lithium aluminum nitride (space group Ia-3), interstitial lithium (Li_i), in the growth that favours it most by r²SCAN with HSE06 band edges -> E_f(q = +1, EF = E_VBM) -1.07 eV, E_f(q = 0, EF = E_VBM) 3.01 eV
SrCd2P2 (space group P-3m1), on the lattice of CaCd2P2 by DFT (PBEsol) (remark: without LO-TO splitting) -> highest optical phonon frequency at Γ 278 cm-1
Ruddlesden-Popper Rb3Cd2Cl7, (100) face, 7.8 Å film by DFT (PBEsol) -> surface electron affinity χ 3.36 eV
Rh4Co4Hg4Al3Ga (space group P-43m) by DFT (PBEsol) -> average volume per atom 14.2 Å^3/atom